First-principles data

Al3N2P (space group I-4m2) by r²SCAN => cell parameter a 3.375 Å, lattice parameter c 13.88 Å
Mo2SSeTe2 (space group C2/m, No. 12) by HSE06+D3 => cell parameter a 27.55 Å, b 3.340 Å, lattice parameter c 5.784 Å, density 7.111 g/cm3, average nearest-neighbor distance 2.514 Å, conventional-cell β 101.6 deg
CuZr2As3 (space group P-4m2, No. 115) by r²SCAN => cell parameter a 3.706 Å, lattice parameter c 8.077 Å, density 7.048 g/cm3, average nearest-neighbor distance 2.691 Å, mean interatomic distance between copper and its 8 nearest neighbouring atoms 2.757 Å
hexagonal diamond Si (space group P63/mmc), Rh substituting for Si, 1 in 36 by r²SCAN => cell parameter a 3.818 Å, lattice parameter c 6.351 Å, mean dopant-site bond length (CN = 4) 2.313 Å, atomic volume change ΔΩ/Ω0 -0.369 %